With r2SCAN, we obtain for Zr2Cu2Zn15 (space group R-3m) a clean-limit λL (r2SCAN, SOC-corrected where applicable) of 57 nm, a clean-limit coherence length (r2SCAN, with any SOC correction) of 4554 nm, a λ⟨ω²⟩ (r2SCAN, with any SOC correction) of 87 meV² and a logarithmic average phonon frequency ω_log in r2SCAN, including any spin-orbit correction of 13.1 meV.